DFT results

Compound, Space group, Method, Remark, Result
Sc₄GeAs₂Se, P2/m, r2SCAN meta-GGA, "metallic, and in good metals electrons carry most of the heat", Pugh's ductility index (B/G) 1.58; longitudinal sound velocity 5.76 km/s; shear wave velocity 3.38 km/s; mean sound speed 3.74 km/s; Debye temperature θ_D 406 K; minimum lattice thermal conductivity κ_min 0.93 W/m-K
Y4AlS3, I4/mmm, DFT (PBEsol), -, E_f -1.67 eV/atom